Calculated properties

Na2CeN2 (P-3m1) was studied in r2SCAN+rVV10 shifted to the HSE06 gap, where its direct-transition absorption onset at α = 1 × 10⁴ cm⁻¹ equals 2.87 eV, its calculated onset–gap separation (E_onset − E_gap) equals 0.06 eV, its direct-transition absorption onset at α = 10 × 10⁴ cm⁻¹ equals 2.98 eV, its linear absorption coefficient (direct transitions, 589 nm) equals 0.00 per μm and its maximum theoretical PV efficiency for a 0.5-micrometer-thick absorber (direct absorption only) equals 6.0 %. Within r2SCAN+rVV10 shifted to the HSE06 gap, Cl2GeS (Pnna, no. 52) is found to have a direct-transition absorption onset at α = 1 × 10⁴ cm⁻¹ of 4.40 eV, a calculated onset–gap separation (E_onset − E_gap) of 0.20 eV, a direct-transition absorption onset at α = 10 × 10⁴ cm⁻¹ of 4.66 eV, a linear absorption coefficient (direct transitions, 589 nm) of 0.00 per μm and a maximum theoretical PV efficiency for a 0.5-micrometer-thick absorber (direct absorption only) of 0.0 %. Within r2SCAN+U shifted to the HSE06 gap, CaCoGe2O6 (C2/c, no. 15) is found to have a direct-transition absorption onset at α = 1 × 10⁴ cm⁻¹ of 4.39 eV, a calculated onset–gap separation (E_onset − E_gap) of 1.00 eV, a direct-transition absorption onset at α = 10 × 10⁴ cm⁻¹ of 5.30 eV, a linear absorption coefficient (direct transitions, 589 nm) of 0.00 per μm and a maximum theoretical PV efficiency for a 0.5-micrometer-thick absorber (direct absorption only) of 0.1 %. Within r2SCAN+U shifted to the HSE06 gap, CrInMgO4 (P4122, no. 91) is found to have a direct-transition absorption onset at α = 1 × 10⁴ cm⁻¹ of 4.02 eV, a calculated onset–gap separation (E_onset − E_gap) of 0.61 eV, a direct-transition absorption onset at α = 10 × 10⁴ cm⁻¹ of 4.70 eV, a linear absorption coefficient (direct transitions, 589 nm) of 0.00 per μm and a maximum theoretical PV efficiency for a 0.5-micrometer-thick absorber (direct absorption only) of 0.2 %. Br6Cs2NpRb (P21/c, no. 14) was studied in r2SCAN+rVV10 shifted to the HSE06 gap, where its direct-transition absorption onset at α = 1 × 10⁴ cm⁻¹ equals 4.87 eV, its calculated onset–gap separation (E_onset − E_gap) equals 1.06 eV, its direct-transition absorption onset at α = 10 × 10⁴ cm⁻¹ equals 5.06 eV, its linear absorption coefficient (direct transitions, 589 nm) equals 0.00 per μm and its maximum theoretical PV efficiency for a 0.5-micrometer-thick absorber (direct absorption only) equals 0.0 %. Within r2SCAN shifted to the HSE06 gap, O6Rb3ScY2 (C2/m, no. 12) is found to have a direct-transition absorption onset at α = 1 × 10⁴ cm⁻¹ of 5.29 eV, a calculated onset–gap separation (E_onset − E_gap) of 0.24 eV, a direct-transition absorption onset at α = 10 × 10⁴ cm⁻¹ of 5.68 eV, a linear absorption coefficient (direct transitions, 589 nm) of 0.00 per μm and a maximum theoretical PV efficiency for a 0.5-micrometer-thick absorber (direct absorption only) of 0.0 %. Within r2SCAN shifted to the HSE06 gap, BiPO4 (I41/amd) is found to have a direct-transition absorption onset at α = 1 × 10⁴ cm⁻¹ of 6.04 eV, a calculated onset–gap separation (E_onset − E_gap) of 0.14 eV, a direct-transition absorption onset at α = 10 × 10⁴ cm⁻¹ of 6.05 eV, a linear absorption coefficient (direct transitions, 589 nm) of 0.00 per μm and a maximum theoretical PV efficiency for a 0.5-micrometer-thick absorber (direct absorption only) of 0.0 %. Within r2SCAN shifted to the HSE06 gap, YPO4 (yttrium(III) phosphate) (Cmcm, no. 63) is found to have a direct-transition absorption onset at α = 1 × 10⁴ cm⁻¹ of 7.96 eV, a calculated onset–gap separation (E_onset − E_gap) of 0.26 eV, a direct-transition absorption onset at α = 10 × 10⁴ cm⁻¹ of 8.00 eV, a linear absorption coefficient (direct transitions, 589 nm) of 0.00 per μm and a maximum theoretical PV efficiency for a 0.5-micrometer-thick absorber (direct absorption only) of 0.0 %.